| compound | space group | functional | remark | result |
|---|---|---|---|---|
| AsCaLaTe | R3m | GGA-PBEsol | - | unit cell volume (hexagonal axes, 12 atoms) 359.0 Å³ |
| Ca₂Co₃Pt | R3̄m | LDA | doubtful | unit cell volume (hexagonal axes, 18 atoms) 267.9 Å³ |
| As₃Fe | P2₁/c | r²SCAN | - | unit cell volume 562.6 Å³; number of formula units Z 8 |
| CaOSbY | P4/nmm | r²SCAN | - | unit cell volume (8 atoms) 180.0 Å³ |
| BaO₄ | P2/m | SCAN+rVV10 | - | unit cell volume (Z = 1) 75.20 Å³ |
| BaO₈Sn₂Sr₃ | Amm2 | rigid-ion Morse (force field) | - | unit cell volume 430.5 Å³; number of formula units Z 2 |
| Al₄Ca | I4/mmm | GGA-PBE | - | unit cell volume (10 atoms) 212.6 Å³ |
| Cs2AgF4 | Cmce | revTPSS | - | unit cell volume 610.1 Å³; number of atoms in the cell 28 |
| MnNbZr | Imma | SevenNet-0 (machine-learned potential) | doubtful: it relaxed to a cell whose proportions differ from the given one's by over 8% | unit cell volume (12 atoms) 207.2 Å³; volume per atom 17.27 Å³ |
| AsGePt₆Sr₂ | C2/m | r²SCAN | - | unit cell volume 419.4 Å³; number of formula units Z 2; volume per atom 20.97 Å³ |
| Ir₂PdZr | P4/mmm | HSE | - | unit cell volume 61.62 Å³; number of formula units Z 1; volume per atom 15.40 Å³ |
| MgSc₃ | Imm2 | GGA-PBEsol | - | unit cell volume (8 atoms) 185.8 Å³; volume per atom 23.23 Å³ |